## MnNi8Al2 (C2/m, no. 12)
r²SCAN results
saturation magnetic polarisation J_s: 0.65 T
DOS spin polarization at E_F: -36 %